[r²SCAN+rVV10] K₂CuBr₃ (space group Pnma, #62): phonon cutoff frequency = 180 cm^-1, highest zone-centre LO frequency = 180 cm^-1, average phonon frequency ⟨ω⟩ = 101 cm^-1, Debye temperature θD from the average phonon frequency = 194 K, maximum phonon gap = 0 cm^-1, zero-point energy correction = 18.8 meV per atom
[r2SCAN meta-GGA] Sb₂O₅ (space group C2/c, #15), spin polarisation off: theoretical density = 6.65 g cm⁻³, E_coh = 4.17 eV per atom; vs experimental value: Sb2O5 (C2/c): density 6.7 g/cm³, cohesive energy 4.2 eV per atom
[HSE06 hybrid DFT] Fe₂Al₂Si (space group P3̄m1, #164) (remark: without LO-TO splitting): highest phonon wavenumber at q = 0 (without LO–TO splitting) = 409 cm^-1
[PET-OMAD-S (machine-learned potential)] In₅GaS₈ (space group I4̄, #82), -1% uniaxial strain parallel to [110]: V/N = 23.0 Å^3/atom
[HSE06 hybrid DFT] Nb4Rh4Sn3Sb (space group P-43m), -1% biaxial strain in the (111) plane: V/N = 19.1 Å^3/atom
[r²SCAN+U] FeInAlF₆ (space group C2, #5): elastic stiffness C44 = 10.1 GPa, elastic stiffness C55 = 9.6 GPa, elastic stiffness C66 = 5.5 GPa, elastic stiffness C15 = -3.7 GPa, elastic stiffness C25 = 3.8 GPa, elastic stiffness C35 = 0.2 GPa
[r²SCAN+rVV10] GeC (space group Pmma, #51): net magnetic moment μ = 0.00 μ_B/atom
[r²SCAN+rVV10] PdI₂Br (space group Pmmn, #59): plasma frequency ωp = 3.24 eV, Fermi velocity vF (rms) = 3.97 ×10⁵ m/s, product of resistivity and mean free path = 22.0 ×10⁻¹⁶ Ω m², ħω_p,min = 1.41 eV, maximum plasma frequency = 4.80 eV, ρ0λ along the best axis = 13.2 ×10⁻¹⁶ Ω m²